Simulation summary

Si₂CO₆ in #5 / r²SCAN / cell volume V (18 atoms): 184.5 Å³ / volume per atom: 10.25 Å³
lithium iron niobium oxide LiFeNbO₄ in #74 / LDA / unit cell volume (28 atoms): 299.4 Å³
La₂SeO₅ in #39 / HSE06+D3(BJ) / unit-cell volume (64 atoms): 1031 Å³
iron beryllium silicide FeBeSi in #43 / r²SCAN / volume of the unit cell (Z = 8): 229.7 Å³
Sr2Si3GeO10 in P-1 / rigid-ion Morse (force field) / unit cell volume (16 atoms): 183.5 Å³
tantalum niobium selenide TaNbSe₅ in #10 / GGA-PBEsol / cell volume V (14 atoms): 385.4 Å³
Ga₂SbTe₄ in #87 / HSE / volume of the unit cell: 454.0 Å³ / number of formula units Z: 2 / volume per atom: 32.43 Å³
In₅PAs₄ in #8 / GFN1-xTB (tight binding) / conventional cell volume: 555.2 Å³ / number of formula units Z: 2
Pt2Ga3 in P-3m1 / LAK / unit cell volume: 84.40 Å³ / number of atoms in the cell: 5
LiBaOH in #129 / LDA / cell volume (Z = 2): 108.9 Å³
Ru-Ga compound Ru₈Ga in #139 / r²SCAN / unit-cell volume (18 atoms): 246.3 Å³ / volume per atom: 13.68 Å³
Hf-Ga compound Hf₅Ga₄ in #62 / r²SCAN / volume of the conventional unit cell (Z = 4): 684.0 Å³
Zr-Cd compound Zr₂Cd in #139 / r²SCAN / unit-cell volume (Z = 2): 133.5 Å³
Rb₂Se₂O₅ in #1 / HSE06+D3 / unit cell volume (Z = 1): 177.2 Å³ / volume per atom: 19.69 Å³
Bi₂Ir₂O₇ pyrochlore / GGA-PBEsol / volume of the unit cell: 1099 Å³ / number of atoms in the cell: 88 / volume per atom: 12.49 Å³
Ti-V-Mn compound TiVMn₂ in #123 / r²SCAN / unit-cell volume (Z = 1): 53.12 Å³ / volume per atom: 13.28 Å³
BaSnSSe in #25 / PET-OMat-S (machine-learned potential) / unit cell volume (4 atoms): 131.4 Å³
tantalum niobium nitride TaNbN in #129 / GGA-PBEsol / unit cell volume (Z = 2): 77.13 Å³
Ti-Mo-W-Al compound Ti₆MoW₃Al₂ in #107 / PET-OMat-S (machine-learned potential) / unit cell volume: 388.5 Å³ / number of atoms in the cell: 24 / volume per atom: 16.19 Å³
RbCaVS4 in P21/m / r2SCAN+rVV10 / volume of the unit cell: 364.0 Å³ / number of atoms in the cell: 14
BGaAl₂Sb₄ in #8 / PET-MAD-S 1.6 (machine-learned potential) / conventional cell volume (Z = 2): 418.5 Å³ / volume per atom: 26.16 Å³
barium lead iodide BaPb₃I₈ in #166 / r2SCAN+rVV10 / cell volume V (hexagonal axes): 1600 Å³ / number of atoms in the cell: 36 / volume per atom: 44.45 Å³
hafnium bismuth telluride Hf₄Bi₃Te in #59 / r2SCAN+rVV10 / volume of the unit cell (Z = 2): 411.5 Å³
SrIrGeSi₂ in #107 / r²SCAN / volume of the unit cell: 188.4 Å³ / number of formula units Z: 2
SiSO in #24 / revTPSS / unit-cell volume: 224.6 Å³ / number of atoms in the cell: 12
Sn2Si4CGe5 in Cm / GGA-PBE / volume of the unit cell: 529.1 Å³ / number of formula units Z: 2
Nb-W compound Nb₄W₃ in #12 / PET-MAD-S 1.6 (machine-learned potential) / unit cell volume: 240.7 Å³ / number of formula units Z: 2
Sc-Sn compound ScSn₂ in #63 / GGA-PBEsol / cell volume V (12 atoms): 274.1 Å³
Au-Ag-Al compound AuAgAl in #160 / MACE-MPA-0 (machine-learned potential) / volume of the unit cell (hexagonal axes, 9 atoms): 156.4 Å³ / volume per atom: 17.38 Å³
L10 CuNi in P4/mmm / GGA-PBEsol / unit cell volume: 21.54 Å³ / number of atoms in the cell: 2
Ti2SiC in P4/mmm / HSE / volume of the conventional unit cell: 52.29 Å³ / number of formula units Z: 1 / volume per atom: 13.07 Å³
silver manganese vanadium oxide AgMnVO₄ in #62 / PBE+U / cell volume V (28 atoms): 366.8 Å³